{"formula": "Fe13Si3", "sg": "Pm-3m, cubic", "xc": "DFT-r2SCAN", "shear modulus [GPa]": 46}
{"formula": "Rb4Fe2S5", "sg": "P-1", "xc": "r2SCAN+rVV10", "shear modulus [GPa]": 9.4, "Young's modulus [GPa]": 24.5, "Poisson ratio": 0.30, "density [g/cm³]": 3.29, "hydrostatic bulk modulus [GPa]": 18.9, "universal anisotropy index": 2.7}